DFT results

crystal; symmetry; method; remark; result
Li₂TaVO₆; P4/m; MACE-MPA-0 (machine-learned potential); -; volume of the conventional unit cell (Z = 1) 108.7 Å³
tin monophosphide; P-3m1; MACE-MPA-0 (machine-learned potential); doubtful: it relaxed to a cell whose proportions differ from the given one's by over 8%; "cell volume 100.6 Å³; number of atoms in the cell 4"
InGeO3; P-31m; r2SCAN+rVV10; -; "unit cell volume 146.1 Å³; number of formula units Z 2; volume per atom 14.61 Å³"
K2CuHgF6; I4/m; DFT-r2SCAN; -; "cell volume (20 atoms) 307.6 Å³; volume per atom 15.38 Å³"
NaBaBi; F-43m; vdW-DF-C09; -; "cell volume 499.1 Å³; number of formula units Z 4"
Pd6SnSi2; P-6; DFT-r2SCAN; -; unit cell volume (Z = 1) 136.1 Å³
TiSnS₃Se; Imm2; DFT-PBEsol; -; "cell volume V (24 atoms) 533.8 Å³; volume per atom 22.24 Å³"
In2AlSb3; P3m1; PBE+D3(BJ); -; "volume of the unit cell 199.3 Å³; number of atoms in the cell 6"
VRu₃; Pm-3m; SOGGA; -; unit cell volume (Z = 1) 52.66 Å³
ScLuAl2O6; I-42m; DFT-PBE; -; cell volume V (Z = 2) 197.4 Å³
Gd₆FeSb₂; P-62m; DFT-PBE; -; volume of the unit cell (Z = 1) 251.7 Å³
Cu₂Cd Laves phase; P6₃/mmc; DFT-r2SCAN; -; "volume of the conventional unit cell 171.5 Å³; number of atoms in the cell 12; volume per atom 14.29 Å³"
Sn3WO6; R3; DFT-PBE; -; volume of the unit cell (hexagonal axes, 30 atoms) 547.8 Å³
FeRh2As; I4/mmm; DFT-r2SCAN; -; unit cell volume (Z = 2) 110.2 Å³
CaLaNS; R3m; DFT-PBEsol; -; conventional cell volume (hexagonal axes, Z = 3) 241.4 Å³
ScNiNS; P4/mmm; mBEEF; -; unit cell volume (4 atoms) 52.32 Å³